DFT results

Au (Fm-3m) / MACE-MPA-0 (machine-learned potential) / cell volume (4 atoms): 72.33 Å³
AlBNSb (P-6m2) / PET-MAD-S 1.6+D3(BJ) (machine-learned potential) / cell volume (Z = 1): 80.48 Å³
Sm5Ir2O12 (C2/m) / DFT (r2SCAN) / cell volume: 535.4 Å³ / number of atoms in the cell: 38 / volume per atom: 14.09 Å³
Ti2NaN3 (No. 36) / DFT (r2SCAN) / cell volume (Z = 4): 322.8 Å³
MoFe2Al (Fm-3m) / DFT-PBEsol (remark: not the ground state) / cell volume (Z = 4): 193.2 Å³ / volume per atom: 12.08 Å³
Li4H16AsP3C4O12 (P1) / HSE06+D3 / cell volume (40 atoms): 392.9 Å³
Cd2SSe (No. 166) / SOGGA / cell volume (hexagonal axes): 248.9 Å³ / number of formula units Z: 3
Zn3Au2Sr (No. 191) / DFT-PBEsol / cell volume (6 atoms): 113.9 Å³
rorisite (CaFCl) (No. 129) / optB88-vdW / cell volume (Z = 2): 102.4 Å³
LiYS2 (R-3m) / r2SCANh / cell volume (hexagonal axes, 12 atoms): 244.6 Å³
zirconium nitride fluoride (No. 156) / rev-vdW-DF2 / cell volume: 45.84 Å³ / number of formula units Z: 1
Ag3Ni12Fe (No. 123) / PET-OMat-S (machine-learned potential) / cell volume: 192.9 Å³ / number of formula units Z: 1